Computed values

r2SCAN+rVV10 run on Bi2Sn5S8 [P-3m1] finished: distance to the convex hull = 72 meV per atom, cohesive energy (E_coh) = 3.56 eV per atom, density of states at the Fermi level = 0.01 per eV per atom, bare linear specific-heat coefficient γb = 0.3 mJ/(mol K²), crystal density = 5.65 g/cm³, formation energy with SOC = -0.381 eV per atom
r2SCAN meta-GGA run on Mo₂AlC MAX phase [P6₃/mmc] finished: distance to the convex hull = 65 meV per atom, cohesive energy (E_coh) = 5.79 eV per atom, density of states at the Fermi level = 0.43 per eV per atom, bare linear specific-heat coefficient γb = 4.04 mJ/(mol K²), crystal density = 7.26 g/cm³
r2SCAN+U run on Eu3 O5 Ti2 [Immm] finished: distance to the convex hull = 40 meV per atom, density of states at the Fermi level = 0.34 per eV per atom, bare linear specific-heat coefficient γb = 8.1 mJ/(mol K²), crystal density = 7.31 g/cm³
r2SCAN meta-GGA run on ordered Cd₀.₅Zn₀.₅S [P4̄m2] finished: phonon contribution to the entropy (T = 50 K) = 9.2 J/(mol K), phonon contribution to the entropy (T = 100 K) = 23.8 J/(mol K), phonon contribution to the entropy (T = 200 K) = 48.2 J/(mol K), phonon contribution to the entropy (T = 298 K) = 65.6 J/(mol K), phonon contribution to the entropy (T = 600 K) = 99.0 J/(mol K), phonon contribution to the entropy (T = 1000 K) = 124.0 J/(mol K)
r2SCAN+rVV10 run on Hf2NbSe6 [C2/m] finished: distance to the convex hull = 59 meV per atom, cohesive energy (E_coh) = 5.35 eV per atom, density of states at the Fermi level = 0.35 per eV per atom, bare linear specific-heat coefficient γb = 7.38 mJ/(mol K²), crystal density = 6.91 g/cm³, formation energy with SOC = -1.307 eV per atom
r2SCAN meta-GGA run on Er2Ni2Pb [Cmmm] (remark: 4f levels left out) finished: distance to the convex hull = 0.0 meV per atom, density of states at the Fermi level = 0.57 per eV per atom, bare linear specific-heat coefficient γb = 6.75 mJ/(mol K²), crystal density = 10.92 g/cm³, formation energy with SOC = -0.567 eV per atom
PBEsol+DMFT run on γ′-TiCo₃ finished: Sommerfeld coefficient = 22.500 mJ/(mol K²)
r2SCAN meta-GGA run on Au7 Pd4 Y1 [P1̄] finished: distance to the convex hull = 33 meV per atom, cohesive energy (E_coh) = 4.04 eV per atom, density of states at the Fermi level = 0.32 per eV per atom, bare linear specific-heat coefficient γb = 9.1 mJ/(mol K²), crystal density = 15.19 g/cm³, formation energy with SOC = -0.339 eV per atom
r2SCAN meta-GGA run on Ag4 Ga4 Zn3 [Pmmm] finished: distance to the convex hull = 66 meV per atom, cohesive energy (E_coh) = 2.44 eV per atom, density of states at the Fermi level = 0.29 per eV per atom, bare linear specific-heat coefficient γb = 7.6 mJ/(mol K²), crystal density = 8.19 g/cm³
r2SCAN meta-GGA run on K2(HF)4(HF2)F [P21/c] finished: heat capacity at 50 K and constant volume = 81 J/(mol K), heat capacity at 100 K and constant volume = 147 J/(mol K), heat capacity at 200 K and constant volume = 193 J/(mol K), heat capacity at 298 K and constant volume = 220 J/(mol K), heat capacity at 600 K and constant volume = 274 J/(mol K), heat capacity at 1000 K and constant volume = 308 J/(mol K)
r2SCAN meta-GGA run on alpha-triphosphorus pentanitride (P3N5) [C2/c] finished: phonon contribution to the entropy (T = 50 K) = 4.0 J/(mol K), phonon contribution to the entropy (T = 100 K) = 16.8 J/(mol K), phonon contribution to the entropy (T = 200 K) = 52.8 J/(mol K), phonon contribution to the entropy (T = 298 K) = 88.8 J/(mol K), phonon contribution to the entropy (T = 600 K) = 183.2 J/(mol K), phonon contribution to the entropy (T = 1000 K) = 271.2 J/(mol K)
PBEsol+DMFT run on Al8 Co2 Fe1 [Immm], (0 0 1) facet, 15.9 Å thick film (remark: not the ground state) finished: Sommerfeld coefficient = 13.95 mJ/(mol K²)
r2SCAN meta-GGA run on Ni₃Sn alloyed with Ag at 2 of 18 Ni positions (remark: it fails the test of stability) finished: volume change on formation from the elements = -14.2 %, heat of formation (ΔH_form) = -0.0838 eV/atom, energy relative to competing phases = 0.082 eV/atom
r2SCAN meta-GGA run on Fe1 Ge1 Mg1 [Pnma] finished: distance to the convex hull = 104 meV per atom, cohesive energy (E_coh) = 3.52 eV per atom, density of states at the Fermi level = 0.29 per eV per atom, bare linear specific-heat coefficient γb = 2.10 mJ/(mol K²), crystal density = 5.20 g/cm³
r2SCAN meta-GGA run on TmRhIn [P-62m] finished: distance to the convex hull = 8 meV per atom, density of states at the Fermi level = 0.56 per eV per atom, bare linear specific-heat coefficient γb = 3.96 mJ/(mol K²), crystal density = 10.49 g/cm³
r2SCAN meta-GGA run on Pd4 Sn12 Sr1 [Im3̄] finished: distance to the convex hull = 32 meV per atom, cohesive energy (E_coh) = 3.69 eV per atom, density of states at the Fermi level = 0.43 per eV per atom, bare linear specific-heat coefficient γb = 17.3 mJ/(mol K²), crystal density = 7.55 g/cm³, formation energy with SOC = -0.319 eV per atom